First-principles data

Within GGA-PBEsol, Zr$_{2}$AlC in R-3m, #166 is found to have a conventional cell volume (hexagonal axes) of 202.9 Å³ and a number of atoms in the cell of 12.
MgCd$_{3}$F$_{8}$ in Pm-3m, #221 was studied in GGA-PBEsol, where its volume of the unit cell equals 148.1 Å³, its number of formula units Z equals 1 and its volume per atom equals 12.34 Å³.